Formula, Space group, System, experiment, Theory, Remark, Result
Ca₂V₂O₇, P-1, -, -, r2SCAN meta-GGA, -, maximum directional lattice thermal conductivity at 300 K from the Boltzmann transport equation with r2SCAN 1.66 W/(m·K)
LiGd2OsO6, P21/c, -, -, r2SCAN meta-GGA, -, ⟨q_Bader⟩(Li) 0.90 e; ⟨q_Bader⟩(Gd) 2.18 e; ⟨q_Bader⟩(Os) 2.25 e; ⟨q_Bader⟩(O) -1.25 e
SnTe₃, Cmcm, -, -, DFT-LDA, doubtful: it relaxed to a cell whose proportions differ from the given one's by over 8%, density of states N(E) averaged over approximately EF ± 0.2 eV 0.466 states/eV per atom; E − E(P4/nmm) 22.25 meV atom⁻¹
BaMg₂Al₂N₄, Cm, hole carriers, -, r²SCAN + spin-orbit coupling, -, thermopower S with 1e+18 carriers/cm³ at 300 K 605 μV/K; thermopower S with 1e+19 carriers/cm³ at 300 K 408 μV/K; thermopower S with 1e+20 carriers/cm³ at 300 K 219 μV/K; thermopower S with 1e+21 carriers/cm³ at 300 K 86 μV/K
Sr₄SbAsO, I4mm, "Ni_{Sr}, Wyckoff position 4b at (0, 0.5, 0.16), most favourable chemical potential limit for the defect", -, r²SCAN+rVV10 with HSE06 band edges, -, "defect formation energy ΔHD,q (q = +2, EF = EV) 3.13 eV; defect formation energy ΔHD,q (q = 0, EF = EV) 2.51 eV; defect formation energy ΔHD,q (q = -1, EF = EV) 3.01 eV; defect formation energy ΔHD,q (q = -2, EF = EV) 4.33 eV"
Sc3InS6, R3, "In on S's site, site 9b at 0.01 0.31 0.1", -, r²SCAN with HSE06 band edges, further charges may be stable, unpaired-spin count for q = +3 0.00; unpaired-spin count for q = +2 1; unpaired-spin count for q = +1 0.00
scheelite-type CaMoO₄, -, Li_{Ca}, -, r²SCAN with HSE06 band edges, -, unpaired-spin count for q = +1 0.00; unpaired-spin count for q = 0 1; unpaired-spin count for q = -1 0.00
rhombohedral LaAlO₃, R-3c, shear strain of +0.75% between the [1-100] and [11-20] directions, "unstrained LaAlO3 (R-3c): refractive index 2 (single crystal, at 611 nm)", G0W0+BSE, -, BSE refractive index at 589 nm 2.120
CuPd(110)/Y₂Si₂O₇(110), -, -, -, r²SCAN+rVV10 with HSE06 band edges, -, n-type Schottky barrier height 2.92 eV
ZnPtSbO6, P-31c, -, -, r2SCAN meta-GGA, -, average spin moment per Pt atom including induced moments 0.96 Bohr magnetons
TiV₆Cr₂, C2/m, -, -, r2SCAN meta-GGA, -, electron occupation of the 3d subshell per titanium atom 2.9; mean energy of the filled titanium 3d states measured from the Fermi level -1.48 eV; electron occupation of the 3d subshell per vanadium atom 4.0; mean energy of the filled vanadium 3d states measured from the Fermi level -1.50 eV; electron occupation of the 3d subshell per chromium atom 5.3; mean energy of the filled chromium 3d states measured from the Fermi level -1.58 eV
ordered Hf₂Se₀.₅S₀.₅, P-6m2, -, -, revTPSS, -, density of states N(E) averaged over approximately EF ± 0.2 eV 0.436 states/eV per atom
Sr₂PbF₆, Immm, -, -, r2SCAN meta-GGA, -, largest phonon frequency in the Brillouin zone 370 1/cm; highest zone-center longitudinal optical phonon frequency 370 1/cm; mean phonon frequency 196 1/cm; Debye temp. (from avg. phonon frequency) 376 K; max. phononic bandgap width 21 1/cm; zero-point vibrational energy 36.4 meV atom⁻¹
Na₁₄Cd₂O₉, P-3, "V_{O}, Wyckoff position 1a (0, 0, 0)", -, r²SCAN with HSE06 band edges, further charges may be stable, full width at half maximum of the emission band at 300 K for hole capture at charge +1 0.50 eV
SiO₂, P6₂22, uniaxial strain ε = +1.2% along [0001], -, Vashishta (force field), -, "strain-induced change in total energy 0.368 meV atom⁻¹; uniaxial stress (+ tensile, − compressive) 0.702 GPa"
YbAl2, Fd-3m, -, -, r2SCAN meta-GGA, -, CIELAB lightness L* 80; CIELAB a* 0.00; CIELAB b* -6; C* (CIELAB color) 6
TiMnIrNi, P4₂/mmc, lattice fixed to that of TiMnIrRu, -, PET-OMat-S (machine-learned potential), -, arithmetic mean of the Voigt and Reuss shear moduli 27.28 GPa; Hill Young's modulus EH 75.82 GPa; C11 233.8 GPa; C12 61.94 GPa; C13 159.8 GPa; C33 173.6 GPa
CGeSi₄, Imm2, -, -, DFT-LDA, -, volume per atom 16.3 Å³/atom
CaYZn₄, Immm, -, -, r2SCAN meta-GGA, -, "intraband plasma frequency 4.68 eV; root-mean-square Fermi velocity 5.93 ×10⁵ m/s; resistivity–mean free path product (ρλ) 14.4 ×10⁻¹⁶ Ω m²; ωp,min 4.19 eV; largest intraband plasma frequency 5.06 eV; ρλ along the most favorable axis 12.3 ×10⁻¹⁶ Ω m²"
NbRh₄Ge, P4/mmm, -, -, r2SCAN meta-GGA, -, shear elastic modulus 110 GPa; Young's modulus E 289 GPa
Tl7Ca2Cd12Te9F17, P-4m2, -, -, HSE06 hybrid DFT, -, calculated direct band gap 1.90 eV; calculated Eg^SOC 1.61 eV
3R-NbSe₂, R3m, uniaxial strain ε = -1% along [11-20], "unstrained NbSe2 (trigonal prismatic polymorph): band gap 0 eV (a metal, no gap)", HSE12s, -, calculated Eg 0.00 eV
Ir₁₉Al₁₇Si₂₅, I-4m2, -, -, r2SCAN meta-GGA, -, ρ 8.68 g/cm3; cohesive energy per atom 5.78 eV atom⁻¹; Fermi-level density of states 0.30 per eV per atom
Ir₂P(100)/MoP(0001), -, -, -, r²SCAN+rVV10, -, work per unit area to separate the interface into two free surfaces 6.21 J m⁻²; closest atomic contact across the interface 2.54 Å; contact potential difference V_CPD 1.11 eV
ScRh₆Si₄, P-6m2, -, -, r2SCAN meta-GGA, -, σ_abs/V for a small spherical nanoparticle in water at λ = 400–700 nm 14 μm²/μm³; σ_abs/V for a small spherical nanoparticle in water at λ = 700–1350 nm 4.3 μm²/μm³
RhPb2, I4/mcm, -, -, r2SCAN meta-GGA, -, σ_abs/V for a small spherical nanoparticle in water at λ = 400–700 nm 13 μm²/μm³; σ_abs/V for a small spherical nanoparticle in water at λ = 700–1350 nm 3.8 μm²/μm³
LaMoO4, Cmcm, -, -, r²SCAN+U, -, average vibrational frequency of the lanthanum atoms 126 1/cm; average vibrational frequency of the molybdenum atoms 265 1/cm; average vibrational frequency of the oxygen atoms 405 1/cm
K2CuHgSiAs3, Pm, -, -, r²SCAN+rVV10, -, ρ 4.25 g/cm3; formation energy ΔEcp relative to the most competing phases 144 meV atom⁻¹; cohesive energy per atom 2.83 eV atom⁻¹
Be2SeTe, I-42d, -, -, PBEsol+D3(BJ), doubtful, me* 0.30 m₀
Fr₂AmCl₈, C2/m, -, -, r²SCAN+rVV10, -, effective mass of electrons at an angle of 17° to the normal of the (100) plane 10 m₀
amorphous Sc0.8Ba0.2O1.4 on GaN, -, -, -, r²SCAN with hybrid band edges, a learned potential made the glass, hole tunneling barrier 0.641 eV
LiCeBiS₄, Imma, -, -, HSE06 hybrid DFT, -, calculated direct band gap 1.65 eV; calculated Eg^SOC 1.48 eV; calculated minimum vertical band gap in the presence of SOC 1.48 eV